| Crystal | Space group | Case | Functional | Remark | Result |
|---|---|---|---|---|---|
| CaHfN2 | No. 129 | - | HSE06 | - | formation energy -1.4 eV/atom |
| Zr5Sn3S | P63/mcm | - | r2SCAN | - | absorption of a small sphere in water (400 to 700 nm) 14 μm²/μm³; absorption of a small sphere in water (700 to 1350 nm) 5.6 μm²/μm³ |
| Ga2SiS | I-42d | - | GLLB-SC | doubtful | hole mass (harmonic mean over directions) 0.619 m_e |
| MgVPd6 | No. 123 | - | r2SCAN | - | resistivity times mean free path along worst axis 23.0 ×10⁻¹⁶ Ω m² |
| KSrBr3 | R-3 | - | r²SCAN+rVV10 | - | mean Bader charge (K) 0.85 e; mean Bader charge (Sr) 1.59 e; mean Bader charge (Br) -0.81 e |
| Ba2PdIrO6 | No. 87 | - | r2SCAN | - | energy above hull 52 meV/atom; cohesive energy 4.95 eV/atom; density 7.86 g/cm³; formation energy with spin-orbit coupling -1.730 eV/atom |
| MgZn2Al | P4/mmm | - | r2SCAN | - | interband ε2 (3 eV) 7.1; interband ε2 (5 eV) 1.7 |
| CaGaGe | No. 194 | n-type carriers | r²SCAN with spin–orbit coupling | The undoped crystal's own electrons and holes change the coefficient by 10 μV/K or more up to 10²¹ per cm³ at 300 K, up to 10²¹ at 600 K and up to 10²¹ at 900 K, and the second set's often at heavier doping and lower temperature too. Those values hang on the overlap, and on giving electrons and holes the same relaxation time. r2SCAN can close a real gap. HSE06 gives these bands no gap | Seebeck coefficient at 300 K (doping 1e+20 per cm³) -20 μV/K; Seebeck coefficient at 300 K (doping 1e+21 per cm³) -17 μV/K |
| Mn3Pd3Au2 | No. 65 | - | r2SCAN | - | magnetisation 0.47 T; spin polarisation at Fermi level 35 % |
| Lu2O2S | P-3m1 | at 300 K | r2SCAN | - | median free path (heat carriers) 55 nm; median speed (heat carriers) 2.5 km/s; median lifetime (heat carriers) 23 ps |
| Ba4BiCl5 | No. 71 | - | LDA | doubtful: it includes the strain energy of another functional's geometry | formation energy -2.3 eV/atom |
| Sc6Co2Ag | No. 71 | - | r2SCAN | - | formation energy -0.2 eV/atom |
| IrSF | No. 156 | hole carriers | r²SCAN with spin–orbit coupling | The undoped crystal's own electrons and holes change the coefficient by 10 μV/K or more up to 10¹⁸ per cm³ at 900 K, and the second set's often at heavier doping and lower temperature too. Those values hang on the gap, and on giving electrons and holes the same relaxation time. r2SCAN usually makes a gap too narrow. HSE06 gives these bands a gap of 1.90 eV | highest power factor over relaxation time (300 K) 5.0 ×10¹⁰ W/(m K² s); highest power factor over relaxation time (600 K) 14 ×10¹⁰ W/(m K² s); highest power factor over relaxation time (900 K) 26 ×10¹⁰ W/(m K² s) |
| SbSeBr | P-3m1 | - | r²SCAN+D4 | - | barrier to sliding 0.97 meV/Å²; barrier to sliding, at the harder gap if there are two 1.79 meV/Å² |
| P-4m2 AlInP2(112) [zincblende (110)] on F-43m SiGe(110), fit 2 | - | - | r²SCAN+rVV10 | not checked against measurements | valence offset (film less substrate) -0.89 eV |
| rock-salt YSb | No. 225 | - | r²SCAN+rVV10 | - | permittivity at 633 nm (ε1) 8.3; permittivity at 633 nm (ε2) 12 |